Simulation summary

crystal  space group  system  method  remark  defect formation energy [eV]
CsPd<sub>2</sub>F<sub>5</sub>  C2/c  neutral vacant F site (site 2 of 2), 32-atom cell, from the pure elements  r²SCAN  -  2.38
GaAl3PAs3  P3m1  neutral As vacancy (next to 3 Al and 1 Ga), 32-atom cell, from the pure elements  HSE06  doubtful: it includes the strain energy of another functional's geometry  4.25
YScInN<sub>3</sub>  Imm2  neutral vacant In site, 30-atom cell, from the pure elements  MACE-MPA-0 (machine-learned potential)  -  2.86
WSeTe  Pmmn  neutral vacant Te site, 24-atom cell, from the pure elements  rev-vdW-DF2  -  2.78